At the r2SCAN+rVV10 level, AuSO4 (space group P-1, no. 2) (at a temperature of 300 K) shows a median speed (heat carriers) of 1.8 km/s.
At the r2SCAN+rVV10 level, TeO2 (space group C2/c, no. 15) (at a temperature of 600 K) shows a median speed (heat carriers along the best direction) of 2.3 km/s and a median lifetime (heat carriers along the best direction) of 5.3 ps.
At the r²SCAN level, Tb2SrS4 (space group Pnma, no. 62) (at a temperature of 600 K) shows a median speed (heat carriers along the best direction) of 1.6 km/s and a median lifetime (heat carriers along the best direction) of 3.6 ps.
At the r²SCAN level, KPuO5C (space group P63/mmc, no. 194) (at a temperature of 300 K) shows a median speed (heat carriers along the best direction) of 1.9 km/s and a median lifetime (heat carriers along the best direction) of 5.2 ps.
At the r2SCAN+rVV10 level, FeKSe2 (space group C2/c, no. 15) (at a temperature of 300 K) shows a median speed (heat carriers along the best direction) of 1.4 km/s and a median lifetime (heat carriers along the best direction) of 3.3 ps.
At the r²SCAN level, BaB2Se6 (space group Cmce, no. 64) (at a temperature of 300 K) shows a median speed (heat carriers along the worst direction) of 0.87 km/s and a median lifetime (heat carriers along the worst direction) of 3.8 ps.
According to r2SCAN+U, Ni5O8 (space group C2/m) (at 300 K) has a median speed (heat carriers along the worst direction) of 2.5 km/s and a median lifetime (heat carriers along the worst direction) of 40 ps.
At the r²SCAN level, AgSi2BO6 (space group C2/c) (at 300 K) shows a median speed (heat carriers along the worst direction) of 1.9 km/s and a median lifetime (heat carriers along the worst direction) of 1.0 ps.
At the r²SCAN level, LaAsO3 (space group P21/c, no. 14) (at a temperature of 300 K) shows a median speed (heat carriers along the worst direction) of 1.7 km/s and a median lifetime (heat carriers along the worst direction) of 9.7 ps.
At the r2SCAN+rVV10 level, GaInMnS4 (space group R3m, no. 160) (at a temperature of 300 K) shows a median speed (heat carriers along the best direction) of 1.7 km/s and a median lifetime (heat carriers along the best direction) of 13 ps.
According to r2SCAN+rVV10, gamma-PdCl2 (at a temperature of 300 K) has a median speed (heat carriers along the best direction) of 2.3 km/s and a median lifetime (heat carriers along the best direction) of 7.1 ps.
According to r2SCAN+rVV10, Nb2S9 (space group P-1, no. 2) (at a temperature of 300 K) has a median speed (heat carriers along the best direction) of 2.2 km/s and a median lifetime (heat carriers along the best direction) of 12 ps.
At the r2SCAN+rVV10 level, GeS (space group P21/m, no. 11) (at a temperature of 600 K) shows a median speed (heat carriers along the best direction) of 2.0 km/s and a median lifetime (heat carriers along the best direction) of 2.9 ps.
According to r²SCAN, Cu2F5 (space group C2/c) (at 300 K) has a median speed (heat carriers along the worst direction) of 1.7 km/s and a median lifetime (heat carriers along the worst direction) of 8.3 ps.
According to r²SCAN, TiPr2O5 (space group Pnma, no. 62) (at a temperature of 600 K) has a median speed (heat carriers along the best direction) of 2.6 km/s and a median lifetime (heat carriers along the best direction) of 4.2 ps.
At the r2SCAN+rVV10 level, SnMnCs2Te4 (space group Fddd, no. 70) (at a temperature of 300 K) shows a median speed (heat carriers along the worst direction) of 0.75 km/s and a median lifetime (heat carriers along the worst direction) of 13 ps.
According to r2SCAN+rVV10, MnSr3As3 (space group Pnma, no. 62) (at a temperature of 300 K) has a median speed (heat carriers along the worst direction) of 1.2 km/s and a median lifetime (heat carriers along the worst direction) of 7.6 ps.
At the r2SCAN+rVV10 level, MgIn2Se4 (space group R-3m) (at 300 K) shows a median speed (heat carriers along the worst direction) of 1.3 km/s and a median lifetime (heat carriers along the worst direction) of 78 ps.
According to r2SCAN+rVV10, Rb2MnCrS4 (space group Fddd) (at 300 K) has a median speed (heat carriers along the best direction) of 1.9 km/s and a median lifetime (heat carriers along the best direction) of 1.6 ps.
According to r2SCAN+rVV10, BiZnSr2As (space group P21/m, no. 11) (at a temperature of 300 K) has a median speed (heat carriers along the best direction) of 1.4 km/s and a median lifetime (heat carriers along the best direction) of 11 ps.
At the r2SCAN+rVV10 level, SnAu2BaS4 (space group I222, no. 23) (at a temperature of 600 K) shows a median speed (heat carriers along the best direction) of 1.1 km/s and a median lifetime (heat carriers along the best direction) of 4.7 ps.